1. scheelite-type LuVO4 (I41/a): HSE cell volume V (Z = 4) 272.9 Å³
2. Pt3Rb4Sb2 (P-3m1): r2SCAN+rVV10 cell volume V 278.3 Å³, number of formula units Z 1